DFT-PBEsol predicts that Sc2Au3Cu [P4mm] has a cell volume V of 102.5 Å³, a number of formula units Z of 1 and a volume per atom of 17.08 Å³.

BLYP predicts that rhombohedral GeSi3 [R3m] has a unit-cell volume (hexagonal axes) of 532.2 Å³ and a number of atoms in the cell of 24.

r2SCAN+rVV10 gives monoclinic ZnSbCl7 [C2/m] a conventional cell volume of 898.2 Å³ and a number of formula units Z of 4.

DFT (r2SCAN) gives Na2AmS3 [C2/m] a conventional cell volume of 550.8 Å³ and a number of atoms in the cell of 24.

DFT-PBEsol predicts that monoclinic Zn3Ag5 [Pm] has a volume of the unit cell (Z = 1) of 124.8 Å³.

r2SCAN+U predicts that triclinic Mn2FeWO6 [P1] has a volume of the conventional unit cell (10 atoms) of 113.3 Å³ and a volume per atom of 11.33 Å³.

vdW-DF-cx gives trigonal Mo2S3Se [P3m1] a conventional cell volume of 109.7 Å³ and a number of formula units Z of 1.

MACE-MPA-0+D3(BJ) (machine-learned potential) predicts that triclinic CsRbLi2GeO4 [P-1] has a unit cell volume of 284.9 Å³ and a number of formula units Z of 2.

DFT-PBEsol gives rhombohedral GaAlP2 [R3m] a unit-cell volume (hexagonal axes, 12 atoms) of 243.5 Å³.

DFT (r2SCAN) predicts that eta-Nb3Fe3N [Fd-3m] has a unit-cell volume (112 atoms) of 1497 Å³.

r2SCAN+U predicts that MnSi2B2O8 [P21/c] has a conventional cell volume (Z = 4) of 527.8 Å³.

DFT (r2SCAN) gives eta-Ti3N2 a cell volume (hexagonal axes) of 167.1 Å³ and a number of atoms in the cell of 15.

DFT (r2SCAN) predicts that tetragonal Nb16N17 [I-4m2] has a cell volume V of 710.2 Å³ and a number of atoms in the cell of 66.

PET-OMat-S+D3(BJ) (machine-learned potential) gives rhombohedral HgZn4Se2Te3 [R3m] a volume of the unit cell (hexagonal axes) of 817.3 Å³ and a number of atoms in the cell of 30.

BLYP gives tetragonal Ni5Ag [P4/mmm] a volume of the unit cell (Z = 1) of 76.58 Å³ and a volume per atom of 12.76 Å³.

DFT (r2SCAN) gives monoclinic Y2ScN2 [Cm] a volume of the conventional unit cell (20 atoms) of 340.3 Å³ and a volume per atom of 17.02 Å³.

vdW-DF3-opt2 predicts that orthorhombic Pd2Al [Pnma] has a cell volume V of 173.0 Å³, a number of atoms in the cell of 12 and a volume per atom of 14.42 Å³.

r2SCAN+U gives AlVO4 [P3121] a volume of the unit cell (18 atoms) of 278.3 Å³.

DFT (r2SCAN) gives rhombohedral Li7TaO6 [R3] a cell volume (hexagonal axes) of 385.6 Å³ and a number of atoms in the cell of 42.

DFT (r2SCAN) predicts that tetragonal LaNiGa3 [I4mm] has a volume of the unit cell (10 atoms) of 186.9 Å³.

DFT (r2SCAN) gives cubic RhNiCuSi [F-43m] a unit cell volume of 187.1 Å³ and a number of formula units Z of 4.

DFT-PBEsol predicts that rhombohedral CdHg2ZnTe4 [R3m] has a conventional cell volume (hexagonal axes) of 786.0 Å³, a number of formula units Z of 3 and a volume per atom of 32.75 Å³.

DFT (r2SCAN) predicts that zincblende beryllium monoxide has a cell volume (Z = 4) of 54.72 Å³.

DFT (r2SCAN) predicts that SrIn2Sn2 [P-3m1] has a cell volume V of 158.4 Å³ and a number of formula units Z of 1.